First-principles data

When Rb₄BiPu₃O₁₂ (space group P1̄) is calculated with r²SCAN+U, the magnetic moment is 3.0 μB/formula unit.

We ran r²SCAN+rVV10 on K₂YScSe₄ (space group R3̄m) and found that its magnetic moment is 0.00 μB/formula unit.

We ran WC on Mn₃V₃Si₂ (space group Pn3̄m) (remark: doubtful; another spin order may be lower) and found that its magnetic moment is 1.54 μB/formula unit.

When CoPd8 (space group I4/mmm) is calculated with PBEsol, the magnetic moment is 4.86 μB/formula unit.

We ran r2SCAN on Ni15Zn4Sb (space group P4/mmm) and found that its magnetic moment is 0.00 μB/formula unit.

We ran r2SCAN on Sc6GeTe2 (space group Pnma) and found that its magnetic moment is 0.00 μB/formula unit.

We ran r²SCAN+U on Ba₂VOF₆ (space group Cc) and found that its magnetic moment is 1.0 μB/formula unit.

We ran PBE0 on LiHfON (space group I4₁md) and found that its magnetic moment is 0.00 μB/formula unit.

When CaSnN₂ (space group R3̄m) is calculated with r²SCAN+rVV10, the magnetic moment is 0.00 μB/formula unit.

When Sr₂EuCu₂NbO₈ (space group I4/mcm) is calculated with r2SCAN, the magnetic moment is 6.00 μB/formula unit.

We ran LDA on WCr₂PtP (space group P4/mmm) and found that its magnetic moment is 0.00 μB/formula unit.

We ran r²SCAN+rVV10 on rubidium tetrafluoroaluminate (space group P6̄2m) and found that its magnetic moment is 0.00 μB/formula unit.

We ran r²SCAN+rVV10 on Cs₃Ag₃BiAs (space group R3m) and found that its magnetic moment is 0.00 μB/formula unit.

We ran PBEsol on Sc₂OsIr (space group Fm3̄m) and found that its magnetic moment is 0.00 μB/formula unit.

When RhPd₃SnTe (space group Pmn2₁) is calculated with r²SCAN+rVV10, the magnetic moment is 0.00 μB/formula unit.

We ran r2SCAN on ε-diindium trisulfide and found that its magnetic moment is 0.00 μB/formula unit.